Simulation summary

| compound | space group | theory | computed absorption onset relative to the band gap [eV] | direct absorption onset at α = 10 μm⁻¹ [eV] | optical absorption coefficient for vertical transitions at a wavelength of 589 nm [per μm] | photovoltaic efficiency limit of a 0.5 μm film from direct optical transitions [%] |
|---|---|---|---|---|---|---|
| AuBr4Fe | P-42c | r2SCAN+U+rVV10 shifted to the HSE06 gap | 0.27 | 2.25 | 0.00 | 16.7 |
| CrInS3 | P2_1/m | r2SCAN+rVV10 shifted to the HSE06 gap | 0.57 | 2.75 | 0.00 | 12.5 |